Calculated properties

Q: What does DFT-PBEsol give for monoclinic CdHg$_4$ZnS$_6$ [Cm, no. 8]?
A: The volume of the conventional unit cell is 578.0 Å³ and the number of formula units Z is 2.

Q: What does DFT-PBEsol give for HfRuSb [F-43m]?
A: The volume of the conventional unit cell is 243.8 Å³, the number of atoms in the cell is 12 and the volume per atom is 20.32 Å³.

Q: What does DFT-PBEsol give for tetragonal Fe$_4$Co$_2$SnSi [P$\bar{4}$m2, no. 115]?
A: The volume of the conventional unit cell is 93.35 Å³ and the number of formula units Z is 1.

Task: estimate the PET-MAD-S 1.6 (machine-learned potential) result for orthorhombic Sn$_2$Pb$_3$Si$_3$ [Amm2, no. 38].
Answer: volume of the conventional unit cell 501.0 Å³ and number of formula units Z 2